{"compound": "Ca3GaN3", "space_group": "P63/m", "method": "r²SCAN", "volume of the unit cell (Z = 2) [Å³]": 224.0}
{"compound": "Ba3Bi2C7", "space_group": "I4/mmm, No. 139", "method": "GGA-PBEsol", "conventional cell volume [Å³]": 454.6, "number of formula units Z": 2}
{"compound": "Ta3As2", "space_group": "P4/m", "method": "GGA-PBEsol", "unit-cell volume [Å³]": 334.6, "number of formula units Z": 4}
{"compound": "B2 W0.5Mo0.5", "space_group": "Pm-3m, No. 221", "method": "r²SCAN", "cell volume V (2 atoms) [Å³]": 31.52, "volume per atom [Å³]": 15.76}